Computed values

A (100)-oriented surface of Sn2S3 (tin sesquisulfide) in P2_1/m, no. 11 (S-terminated, with Sn (out of SnS) and SnS beneath, from the bulk band edges) was studied in HSE06, where its surface EA equals 4.52 eV. In experiments on Sn2S3 (Pnma), the surface electron affinity is 3.56 eV (single crystal, 300 K, XPS and IPES). Within r2SCAN shifted to the HSE06 gap, ThV4O12 in I4_1/acd, no. 142 is found to have a direct optical absorption onset E_onset at 1 μm⁻¹ of 4.26 eV, a computed absorption onset relative to the band gap of 0.01 eV, a direct optical absorption onset E_onset at 10 μm⁻¹ of 4.46 eV, a 589 nm absorption coefficient due to k-conserving transitions of 0.00 per μm and a photovoltaic efficiency limit of a 0.5 μm film from direct optical transitions of 0.0 %. Within r2SCAN, HfTi2O6 in P4_2/mnm, no. 136 is found to have a density ρ of 6.16 g/cm^3, an energy above the convex hull of competing phases of 41 meV/atom and a cohesive energy of the solid of 7.09 eV atom⁻¹. ε-ferric oxide was studied in r2SCAN+U with independent particles and r2SCAN+U's gap, at long wavelengths, where its Δn(ω→0) in the IPA equals 0.042 and its static refractive index in the independent-particle approximation equals 2.43. As measured, Fe2O3 (R-3c) has a refractive index of 3.01 (at 589 nm, 298 K). As measured, Fe2O3 (hematite, R-3c) has a size of the birefringence of 0.28 (at 589 nm, approximate). YTiSbO6 in P312, no. 149 was studied in r2SCAN, where its volume per atom equals 12.5 Å^3/atom. Within r2SCAN, Ba2Cu2GaF12 in P-1, no. 2 is found to have an energy above the ground-state hull of 0.0 meV/atom, a cohesive energy of the solid of 4.44 eV atom⁻¹ and a density ρ of 5.20 g/cm^3. Ba3Nb2Re2O12 in Pn-3m, no. 224 was studied in HSE06 (remark: with spin-orbit coupling), where its energy above the convex hull of competing phases equals 51 meV/atom. Within r2SCAN, PdPtAu2 in R3m, no. 160 is found to have a second-order elastic constant C11 of 279 GPa, a second-order elastic constant C12 of 156 GPa, a second-order elastic constant C13 of 144 GPa, a second-order elastic constant C33 of 263 GPa, a second-order elastic constant C44 of 27.0 GPa and a second-order elastic constant C14 of -6.2 GPa. MgZr3N in Pm-3m, no. 221 (species: Al, start: crystal) was studied in r2SCAN, where its weight gain in the first step of aluminum uptake equals 8.6 %. CaC2 in Immm was studied in r2SCAN + SOC, where its r2SCAN band gap with spin-orbit coupling equals 2.75 eV. ZrTi2Al2 in P4/mbm, no. 127 was studied in r2SCAN, where its Zr 4d PDOS at EF (states/eV/Zr atom) equals 0.87, its Ti 3d PDOS at EF (states/eV/Ti atom) equals 0.93 and its Al 3p PDOS at EF (states/eV/Al atom) equals 0.17. HgZnSe2 in Pna2_1, no. 33 was studied in HSE06, where its net magnetic moment μ equals 0.00 μB/atom. Within r2SCAN, Sr2Nb5O9 in P4/mmm, no. 123 is found to have a minimum optical phonon frequency at q = 0 of 67 cm^-1 and a highest zone-centre vibrational wavenumber excluding the longitudinal-optical (LO) shift of 703 cm^-1. Within r2SCAN, YAuZn in P6_3/mmc, no. 194 is found to have a N(EF) of 0.64 per eV per atom. Li3TiN2 in Ia-3, no. 206 was studied in r2SCAN, where its volume per atom equals 9.4 Å^3/atom. Within r2SCAN, Ti5NbFe4 in P4/mmm, no. 123 is found to have a Ti 3d PDOS at EF (states/eV/Ti atom) of 0.35, a Nb 4d PDOS at EF (states/eV/Nb atom) of 0.54 and a Fe 3d PDOS at EF (states/eV/Fe atom) of 0.17. Fr2LiCeBr6 in Fm-3m, no. 225 was studied in r2SCAN+U, where its root-mean-square displacement of Fr along one axis at 298 K equals 0.191 Å, its root-mean-square displacement of Li along one axis at 298 K equals 0.206 Å, its root-mean-square displacement of Ce along one axis at 298 K equals 0.125 Å and its root-mean-square displacement of Br along one axis at 298 K equals 0.185 Å. Within r2SCAN+rVV10, Sr3Sc2Bi4 in C2/m, no. 12 is found to have a heat of formation of -0.92 eV atom⁻¹. Within r2SCAN, BiP3O9 in C2221 is found to have an electron effective mass mn* (density of states) of 5.7 m₀, a conduction band effective density of states Nc at 300 K of 3.4e+20 cm^-3, an energy separation to the next conduction band of 0.00 eV, a valence-band hole effective mass of 9.0 m₀, a density of states effective mass of holes of 19 m₀ and an effective density of states for holes at T = 300 K of 2.1e+21 cm^-3. Within r2SCAN, the LaMo6Se4S4 (010) surface in P1, no. 1 (La-terminated, with S beneath and, on the other side, Se-terminated, with Mo beneath) is found to have a mean surface energy γ of 0.72 J/m^2 and an average tensile surface stress (τ11 + τ22)/2 of -2.3 N/m. TbCu(SO4)(OH)3 in Pnma, no. 62 was studied in r2SCAN, where its root-mean-square displacement of Tb along one axis at 0 K equals 0.032 Å, its root-mean-square displacement of Cu along one axis at 0 K equals 0.045 Å, its root-mean-square displacement of H along one axis at 0 K equals 0.135 Å, its root-mean-square displacement of S along one axis at 0 K equals 0.042 Å and its root-mean-square displacement of O along one axis at 0 K equals 0.064 Å. Nb2MnIn in P4/mmm, no. 123 was studied in r2SCAN, where its net magnetic moment μ equals 0.00 μB/atom. C10H22Br2N4O2 in P-1, no. 2 was studied in r2SCAN+rVV10 shifted to the HSE06 gap, where its static index of refraction (electronic only) equals 1.67, its high-frequency dielectric constant ε∞ equals 2.80, its real refractive index (589 nm) equals 1.69, its optical anisotropy Δn in the long-wavelength limit equals 0.084, its double refraction for 589 nm light equals 0.090 and its Abbe no. equals 47. Cu2CdSiSe2Te2 in C2, no. 5 (uniaxial [001] strain of -3%) was studied in HSE06, where its maximum distance from Te to its first-shell neighbors equals 2.818 Å and its mean lateral strain ε_lat equals 1.169 %. Within HSE06, Y9Sn3PTe5 in C2, no. 5 (small pair separation) is found to have a density of electronic states g(E) within roughly 0.4 eV on either side of the Fermi level of 0.227 states/eV per atom. Within r2SCAN, NaGeNbO5 in P2_1/c, no. 14 is found to have a high-frequency dielectric constant ε∞ of 3.78, an ε_ion of 11.3, an optical index n of 1.94, a linear birefringence of 0.099, a reflectance in the transparent region below the gap of 0.103 and an electronic contribution to the polarizability of 11.8 Å³ per formula unit. Within r2SCAN, TiPN3 in Amm2, no. 38 is found to have a volume per atom of 12.7 Å^3/atom. Nb3Au on AlN(0001) was studied in r2SCAN, where its interfacial energy γ equals 2.12 J/m^2. BeCoRhO4 in Pnma, no. 62 was studied in HSE06, where its computed energy band gap equals 3.00 eV. Within r2SCAN+rVV10, C10H18O2 in P2_1, no. 4 is found to have a C 2p electron count per atom (filled states) of 3.0, a VBM-referenced center of mass of the occupied C 2p partial DOS of -4.20 eV, a H 1s electron count per atom (filled states) of 0.7, a VBM-referenced center of mass of the occupied H 1s partial DOS of -4.57 eV, an O 2p electron count per atom (filled states) of 4.7 and a VBM-referenced center of mass of the occupied O 2p partial DOS of -3.22 eV. La5Ni2Pd5 in C2/m, no. 12 was studied in r2SCAN, where its second-order elastic constant C46 equals -5.7 GPa. Within diffusion Monte Carlo on cohesion (with LDA's fixed nodes, against r2SCAN), Ca2BN2F in Pnma, no. 62 is found to have a change in cohesive energy on going from DFT to diffusion QMC of -0.12 eV atom⁻¹.